Simulation summary

Q: What does BEEF-vdW give for Cs2AgCl7 (I4/mmm) (+0.8% uniaxial strain along [001])?
A: The volume is 34.5 Å³/atom.

Q: What does r2SCAN give for Ba2Mg3Cd (P63/mmc)?
A: The formation energy is -0.18 eV/atom.

Task: estimate the r2SCAN result for WRb₂F₈ (No. 44).
Answer: electron density of states mass 16 m_e, effective density of conduction states at 300 K 1.5e+21 per cm³, distance to the next conduction band 2.08 eV, hole mass 45 m_e, hole density of states mass 18 m_e and effective density of valence states at 300 K 2e+21 per cm³

Task: estimate the r2SCAN with HSE06 band edges result for a Se-on-As substitution (Se_As) in Cu₆As₄S₉ (No. 1) (Wyckoff site 1a, x = 0.87, y = 0.29, z = 0.37) (remark: further charges may be stable).
Answer: unpaired electrons (charge 0) 1 and unpaired electrons (charge -1) 0.00